Formula; Theory; Remark; Result
Co-Ni-B metallic glass (33 at.% Ni and 29 at.% B, balance Co); r2SCAN meta-GGA; a learned potential made the glass; "specific heat capacity in the harmonic approximation at 100 K 0.224 kJ/(kg K); specific heat capacity in the harmonic approximation at 150 K 0.325 kJ/(kg K); specific heat capacity in the harmonic approximation at 200 K 0.391 kJ/(kg K); specific heat capacity in the harmonic approximation at 250 K 0.435 kJ/(kg K); specific heat capacity in the harmonic approximation at 300 K 0.464 kJ/(kg K); specific heat capacity in the harmonic approximation at 400 K 0.499 kJ/(kg K)"
a-Se-Ge-S (33 at.% Ge and 30 at.% S, balance Se); r2SCAN+rVV10; a learned potential made the glass; "specific heat capacity in the harmonic approximation at 500 K 0.384 kJ/(kg K); specific heat capacity in the harmonic approximation at 600 K 0.388 kJ/(kg K)"
amorphous N55Si45 at 2.805 g/cm³; r2SCAN+rVV10; a learned potential made the glass; "specific heat capacity in the harmonic approximation at 500 K 0.968 kJ/(kg K); specific heat capacity in the harmonic approximation at 600 K 1.03 kJ/(kg K)"
a-Te-Ge-As (44 at.% Ge and 6 at.% As, balance Te); r2SCAN+rVV10; a learned potential made the glass; "specific heat capacity in the harmonic approximation at 100 K 0.192 kJ/(kg K); specific heat capacity in the harmonic approximation at 150 K 0.219 kJ/(kg K); specific heat capacity in the harmonic approximation at 200 K 0.231 kJ/(kg K); specific heat capacity in the harmonic approximation at 250 K 0.237 kJ/(kg K); specific heat capacity in the harmonic approximation at 300 K 0.241 kJ/(kg K); specific heat capacity in the harmonic approximation at 400 K 0.244 kJ/(kg K)"
a-Se-Sb-In (13 at.% Sb and 6 at.% In, balance Se); r2SCAN+rVV10; a learned potential made the glass; "specific heat capacity in the harmonic approximation at 500 K 0.284 kJ/(kg K); specific heat capacity in the harmonic approximation at 600 K 0.285 kJ/(kg K)"
amorphous Sn80Al20 oxide; r2SCAN+rVV10; a learned potential made the glass; "specific heat capacity in the harmonic approximation at 500 K 0.487 kJ/(kg K); specific heat capacity in the harmonic approximation at 600 K 0.505 kJ/(kg K)"
amorphous In₁₈.₆Si₉.₅Sn₈.₄O₆₃.₆; r2SCAN+rVV10; a learned potential made the glass; "specific heat capacity in the harmonic approximation at 100 K 0.175 kJ/(kg K); specific heat capacity in the harmonic approximation at 150 K 0.257 kJ/(kg K); specific heat capacity in the harmonic approximation at 200 K 0.322 kJ/(kg K); specific heat capacity in the harmonic approximation at 250 K 0.372 kJ/(kg K); specific heat capacity in the harmonic approximation at 300 K 0.410 kJ/(kg K); specific heat capacity in the harmonic approximation at 400 K 0.461 kJ/(kg K)"
a-LaAlON (24.8 at.% La, 15.8 at.% Al, 56.4 at.% O and 3 at.% N); r2SCAN+rVV10; a learned potential made the glass; "specific heat capacity in the harmonic approximation at 500 K 0.465 kJ/(kg K); specific heat capacity in the harmonic approximation at 600 K 0.480 kJ/(kg K)"
amorphous indium tin silicon oxide (In0.56Sn0.26Si0.18O1.72); r2SCAN+rVV10; a learned potential made the glass; "specific heat capacity in the harmonic approximation at 500 K 0.467 kJ/(kg K); specific heat capacity in the harmonic approximation at 600 K 0.484 kJ/(kg K)"
a-Si0.317C0.683:H (18 at.% H, ρ = 2.434 g/cm³); r2SCAN+rVV10; a learned potential made the glass; "specific heat capacity in the harmonic approximation at 100 K 0.176 kJ/(kg K); specific heat capacity in the harmonic approximation at 150 K 0.345 kJ/(kg K); specific heat capacity in the harmonic approximation at 200 K 0.512 kJ/(kg K); specific heat capacity in the harmonic approximation at 250 K 0.667 kJ/(kg K); specific heat capacity in the harmonic approximation at 300 K 0.805 kJ/(kg K); specific heat capacity in the harmonic approximation at 400 K 1.02 kJ/(kg K)"
amorphous Al50Hf29Sc21 oxide; r2SCAN+rVV10; a learned potential made the glass; "specific heat capacity in the harmonic approximation at 100 K 0.157 kJ/(kg K); specific heat capacity in the harmonic approximation at 150 K 0.257 kJ/(kg K); specific heat capacity in the harmonic approximation at 200 K 0.341 kJ/(kg K); specific heat capacity in the harmonic approximation at 250 K 0.408 kJ/(kg K); specific heat capacity in the harmonic approximation at 300 K 0.458 kJ/(kg K); specific heat capacity in the harmonic approximation at 400 K 0.525 kJ/(kg K)"
amorphous Fe70Co18B12; r2SCAN meta-GGA; a learned potential made the glass; "specific heat capacity in the harmonic approximation at 100 K 0.233 kJ/(kg K); specific heat capacity in the harmonic approximation at 150 K 0.327 kJ/(kg K); specific heat capacity in the harmonic approximation at 200 K 0.381 kJ/(kg K); specific heat capacity in the harmonic approximation at 250 K 0.412 kJ/(kg K); specific heat capacity in the harmonic approximation at 300 K 0.432 kJ/(kg K); specific heat capacity in the harmonic approximation at 400 K 0.455 kJ/(kg K)"
a-Te-Sb (26 at.% Sb, balance Te); r2SCAN+rVV10; a learned potential made the glass; "specific heat capacity in the harmonic approximation at 500 K 0.196 kJ/(kg K); specific heat capacity in the harmonic approximation at 600 K 0.197 kJ/(kg K)"
a-IGZO (Zn:In:Ga = 62:24:14); r2SCAN+rVV10; a learned potential made the glass; "specific heat capacity in the harmonic approximation at 500 K 0.515 kJ/(kg K); specific heat capacity in the harmonic approximation at 600 K 0.528 kJ/(kg K)"
amorphous hafnium magnesium zirconium oxide (Hf0.5Mg0.28Zr0.22O1.72); r2SCAN+rVV10; a learned potential made the glass; "specific heat capacity in the harmonic approximation at 500 K 0.422 kJ/(kg K); specific heat capacity in the harmonic approximation at 600 K 0.436 kJ/(kg K)"
amorphous Sn74Si10Al9W7 oxide; r2SCAN+rVV10; a learned potential made the glass; "specific heat capacity in the harmonic approximation at 500 K 0.475 kJ/(kg K); specific heat capacity in the harmonic approximation at 600 K 0.494 kJ/(kg K)"
a-HfAlON (34.2 at.% Hf, 4.2 at.% Al, 35.1 at.% O and 26.5 at.% N); r2SCAN+rVV10; a learned potential made the glass; "specific heat capacity in the harmonic approximation at 500 K 0.308 kJ/(kg K); specific heat capacity in the harmonic approximation at 600 K 0.319 kJ/(kg K)"
amorphous Hf59La24Al17 oxide; r2SCAN+rVV10; a learned potential made the glass; "specific heat capacity in the harmonic approximation at 100 K 0.134 kJ/(kg K); specific heat capacity in the harmonic approximation at 150 K 0.197 kJ/(kg K); specific heat capacity in the harmonic approximation at 200 K 0.246 kJ/(kg K); specific heat capacity in the harmonic approximation at 250 K 0.282 kJ/(kg K); specific heat capacity in the harmonic approximation at 300 K 0.309 kJ/(kg K); specific heat capacity in the harmonic approximation at 400 K 0.344 kJ/(kg K)"